Computed values

Q: What does r2SCAN give for LiB13C2 in Imma, No. 74 (at a temperature of 600 K)?
A: The frequency below which heat is carried (50%) is 176 cm-1 and the frequency below which heat is carried (90%) is 578 cm-1.

Q: What does r2SCAN give for thallium pentaphosphide in Pmc2_1, No. 26 (at a temperature of 300 K)?
A: The frequency below which heat is carried (50%) is 129 cm-1 and the frequency below which heat is carried (90%) is 288 cm-1.

Task: estimate the r2SCAN result for Na3Mg(CO3)2Cl in Fd-3 (at 300 K).
Answer: frequency below which heat is carried (50%) 51 cm-1 and frequency below which heat is carried (90%) 179 cm-1

Task: estimate the r2SCAN result for Mn2TiSe4 in Cm (at 300 K).
Answer: frequency below which heat is carried (50%) 48 cm-1 and frequency below which heat is carried (90%) 113 cm-1

Task: estimate the r2SCAN result for NiAs-type PtSn in P63/mmc (at 300 K).
Answer: frequency below which heat is carried (50%) 41 cm-1 and frequency below which heat is carried (90%) 100 cm-1

Q: What does r²SCAN+rVV10 give for CuAu-I ordered InGaAs2 (at a temperature of 600 K)?
A: The frequency below which heat is carried (50%) is 43 cm-1 and the frequency below which heat is carried (90%) is 108 cm-1.

Q: What does r2SCAN give for Sc3BO6 in Cmc21 (at 300 K)?
A: The frequency below which heat is carried (50%) is 89 cm-1 and the frequency below which heat is carried (90%) is 281 cm-1.

Q: What does r2SCAN give for ScPtBi in F-43m (at 300 K)?
A: The frequency below which heat is carried (50%) is 50 cm-1 and the frequency below which heat is carried (90%) is 87 cm-1.